{"compound": "PtScSi", "space_group": "P-62m, hexagonal", "method": "DFT-r2SCAN", "mass density [g/cm³]": 8.94, "atomization energy per atom [eV per atom]": 5.95, "DOS(EF) [per eV per atom]": 0.281}